Cu2O(SO4) in Pnnm / r2SCAN meta-GGA / S–O nearest-neighbor distance 1.46 Å / Cu–O nearest-neighbor distance 1.81 Å